Calculated properties

crystal, symmetry, theory, remark, result
tetragonal Sc2SbO2, I4/mmm, MACE-MPA-0 (machine-learned potential), -, unit-cell volume 167.5 Å³; number of atoms in the cell 10; volume per atom 16.75 Å³
orthorhombic InLaSrSeS3, Pmc21, r2SCAN+rVV10, -, cell volume V (Z = 4) 695.0 Å³
tetragonal AuZrHf, I4mm, r2SCAN, -, unit cell volume 124.4 Å³; number of formula units Z 2
cubic Fe4YLa, F-43m, r2SCAN, -, conventional cell volume (24 atoms) 412.3 Å³
CoAl, C2/m, PBE, -, unit cell volume 145.8 Å³; number of atoms in the cell 12
monoclinic SrSeF6, C2/m, PET-MAD-S 1.6 (machine-learned potential), doubtful: it relaxed to a cell whose proportions differ from the given one's by over 8%, cell volume V 289.0 Å³; number of atoms in the cell 16; volume per atom 18.06 Å³
orthorhombic In4NSb3, Pmm2, HSEsol, -, volume of the unit cell 223.8 Å³; number of formula units Z 1
NiCo4Te10, C2/m, PBEsol, -, unit cell volume 645.6 Å³; number of atoms in the cell 30
tetragonal Ga2Au4YLa5, I4mm, PBEsol, -, unit cell volume (Z = 2) 601.2 Å³
RbFe2F6, Pnma, r2SCAN+U, -, conventional cell volume 529.6 Å³; number of atoms in the cell 36
BaSrMg2Zn2P4, P21/m, r2SCAN+rVV10, -, unit cell volume 436.6 Å³; number of formula units Z 2
monoclinic Nb2CuTe4, C2/m, r2SCAN, -, unit cell volume 334.7 Å³; number of formula units Z 2
K2Cu3Ge5O14, P-1, r2SCAN+U, -, unit cell volume 325.0 Å³; number of formula units Z 1
monoclinic AuAg2Sr8, C2/m, r2SCAN, -, volume of the unit cell 982.5 Å³; number of atoms in the cell 22
orthorhombic HInO2, Pmn21, PBEsol, -, unit cell volume (Z = 2) 79.42 Å³; volume per atom 9.927 Å³
tetragonal SnClF3, I41/a, r2SCAN, -, unit-cell volume (80 atoms) 1845 Å³
orthorhombic Bi3In2Sr3, Cmcm, r2SCAN+rVV10, -, unit-cell volume 1078 Å³; number of atoms in the cell 32
IrRu3Si4, Pm, PBEsol, -, cell volume (8 atoms) 107.0 Å³
rhombohedral Ca2Na5N, R-3m, r2SCAN, -, unit cell volume (hexagonal axes) 757.0 Å³; number of formula units Z 3; volume per atom 31.54 Å³
La2Rh2AlSi, P4mm, PET-OMat-S (machine-learned potential), -, unit cell volume 132.8 Å³; number of formula units Z 1; volume per atom 22.13 Å³
InHf2C MAX phase, -, r2SCAN, -, cell volume 140.2 Å³; number of atoms in the cell 8; volume per atom 17.52 Å³
rocksalt MgO, -, LDA, -, unit cell volume 72.18 Å³; number of formula units Z 4; volume per atom 9.023 Å³
hexagonal RhTe, P63/mmc, PET-OMAD-S (machine-learned potential), -, unit cell volume 78.75 Å³; number of atoms in the cell 4; volume per atom 19.69 Å³
tetragonal Cu2DyGdO2Se2, P4mm, r2SCAN, -, cell volume V 131.8 Å³; number of formula units Z 1
ZnPb4S4Se, R3m, HSE06, -, "conventional cell volume (hexagonal axes, Z = 3) 759.6 Å³"
Ca2SnBi, P4/mmm, PET-OMat-S (machine-learned potential), -, unit-cell volume 119.2 Å³; number of formula units Z 1
cubic Zn7Li9N8, F-43m, r2SCAN, -, volume of the conventional unit cell (96 atoms) 910.1 Å³; volume per atom 9.480 Å³
Al3PAsSb, P3m1, PBEsol, -, cell volume (6 atoms) 144.3 Å³
orthorhombic Cu2GeSe3, -, r2SCAN, -, cell volume (12 atoms) 258.9 Å³
La8IrPd2, C2/m, r2SCAN, -, unit cell volume (Z = 2) 723.8 Å³
hexagonal Eu3F7, P63/m, r2SCAN, -, cell volume (20 atoms) 337.8 Å³
tetragonal EuCs2I2Cl2, I4/mmm, r2SCAN+rVV10, -, conventional cell volume 594.0 Å³; number of formula units Z 2; volume per atom 42.43 Å³